## HfMg6O8 [Fm-3m]
HSE results
calculated E_gap: 6.18 eV

## BaMo2O7 (barium dimolybdate) [Cc]
r²SCAN results
D_calc: 5.05 g cm⁻³
decomposition energy ΔE_d (compound minus competing phases): 21 meV per atom
energy of cohesion: 5.78 eV atom⁻¹